## BN(0001) [P63/mmc]/ZnTe(110) [F-43m] interface
r²SCAN+rVV10 with HSE06 band edges results
valence band discontinuity ΔEv (positive if higher in the film): -1.21 eV
conduction band discontinuity ΔEc (positive if higher in the film): 2.27 eV

## Cs2RbGe2Cl7 [C2/m, #12]
r²SCAN+rVV10 results
electron occupation of the 5p subshell per cesium atom: 6.0
band center ε_5p − E_VBM of occupied Cs states: -8.26 eV
electron occupation of the 4p subshell per rubidium atom: 6.0
band center ε_4p − E_VBM of occupied Rb states: -10.94 eV
electron occupation of the 4s subshell per germanium atom: 1.9
band center ε_4s − E_VBM of occupied Ge states: -6.49 eV

## Fe2OF3 [C2, #5]
r²SCAN+U results
ΔE_hull: 38 meV atom⁻¹
density ρ: 4.42 g/cm^3

## RbNH2SO3 [Pbca]
r²SCAN results
vibrational free energy at 50 K: 145 meV atom⁻¹
vibrational free energy at 100 K: 142 meV atom⁻¹
vibrational free energy at 200 K: 131 meV atom⁻¹
vibrational free energy at 298 K: 113 meV atom⁻¹
vibrational free energy at 600 K: 33 meV atom⁻¹
vibrational free energy at 1000 K: -118 meV atom⁻¹

## Bi2TeO5 [P21/c, #14]
r²SCAN results
bulk modulus divided by modulus of rigidity: 1.71
compressional wave velocity: 2.94 km/s
shear sound velocity: 1.68 km/s
mean sound speed: 1.87 km/s
characteristic Debye temperature Θ: 217 K
minimum phonon thermal conductivity: 0.54 W m-1 K-1

## In4GaP4As [Imm2, #44], in the In4GaP4Sb lattice
SOGGA results
calculated band gap: 0.3 eV

## Ba2Ag2ZnO2Se2 [Cmce], electrons
HSE06 + spin-orbit coupling results
absolute Seebeck coefficient S(T = 900 K) at doping level N = 1e+18 cm⁻³: -468 μV K⁻¹
absolute Seebeck coefficient S(T = 900 K) at doping level N = 1e+19 cm⁻³: -274 μV K⁻¹
absolute Seebeck coefficient S(T = 900 K) at doping level N = 1e+20 cm⁻³: -109 μV K⁻¹

## CeRuSi2 [P21/m]
r²SCAN results
DOS at EF: 0.58 per eV per atom

## Cd3SbCl3 [Pm, #6]
PET-OMat-S (machine-learned potential) results
bulk modulus: 14 GPa

## Cs4SbBr [C2/c]
r²SCAN+rVV10 results
ΔE_hull: 66 meV atom⁻¹
cohesive energy Ec: 2.24 eV atom⁻¹
density ρ: 3.96 g/cm^3
DFT+SOC formation energy: -1.008 eV atom⁻¹

## low-temperature tetragonal La2NiO4
r²SCAN+U results
log-log slope of magnetic moment versus volume: 0.08
K: 134 GPa

## CaMg2SbAs [P3m1, #156]
r²SCAN+rVV10 results
mean phonon frequency ⟨ω⟩ for Ca atoms: 154 cm^-1
mean phonon frequency ⟨ω⟩ for Mg atoms: 232 cm^-1
mean phonon frequency ⟨ω⟩ for Sb atoms: 112 cm^-1
mean phonon frequency ⟨ω⟩ for As atoms: 139 cm^-1

## Cu2InSeS2 [Cc], Te substituting for Se, 1 in 6
r²SCAN+rVV10 results
near-Fermi-level density of states (DOS, window half-width ≈ 0.4 eV): 0.464 states/eV per atom

## cubic pyrochlore calcium pyrotantalate, Bi substituting for Ca, 1 out of 8
PBEsol results
remark: doubtful
total spin moment ms of the cell: 0.083 Bohr magnetons
largest local magnetic moment (spin contribution): 0.011 Bohr magnetons

## PdCrS2 [P63/mmc]
r²SCAN results
ωp: 2.56 eV
root-mean-square Fermi velocity: 2.96 ×10⁵ m/s
ρ·λ: 23.4 ×10⁻¹⁶ Ω m²
smallest intraband plasma frequency: 1.89 eV
plasma frequency along the direction where it is highest: 2.84 eV
ρλ product along the best axis: 19.3 ×10⁻¹⁶ Ω m²

## GaCr5Se8 [F-43m, #216]
r²SCAN results
magnetization M: 1.2 μB/atom

## C16H12CdN10S2 [P-1, #2]
r²SCAN+rVV10 results
electron density-of-states effective mass: 5.3 m0
Nc at 300 K: 3.1e+20 cm^-3
energy separation to the next conduction band: 0.23 eV
mh*: 13 m0
valence-band density-of-states effective mass: 11 m0
valence band effective density of states Nv at 300 K: 9.2e+20 cm^-3

## NbFeCoSi [F-43m, #216]
BLYP results
magnetization M: 0.5 μB/atom

## Mn2Ni4GaAl (1 1 2) [P4/mmm, #123], terminated by Mn2Ni4GaAl over Mn2Ni4GaAl
r²SCAN results
mean of the two principal surface stresses (tension positive): 2.7 N/m

## AgInTeS4 [Imma, #74]
HSE06 results
ion-clamped dielectric constant: 9.38
optical refractive index: 3.06
birefringence: 0.520
normal-incidence reflectance below the band gap: 0.258
electronic polarisability: 29.1 Å³ per formula unit

## CuAlSnSe4 [I-4, #82]
TASK results
calculated min. direct gap: 1.443 eV

## θ-alumina [C2/m, #12], complex of Ga substituting for Al and Mg substituting for Al
HSE06 results
total magnetization for charge state q = +1: 2 Bohr magnetons
total magnetization for charge state q = 0: 1 Bohr magnetons
total magnetization for charge state q = -1: 0 Bohr magnetons

## HfCuZn2 [Cmcm, #63]
r²SCAN results
E_form: -0.2 eV atom⁻¹

## Ta2NbS6 [C2/m, #12]
r²SCAN+rVV10 results
calculated electronic band gap of a single layer: 0.00 eV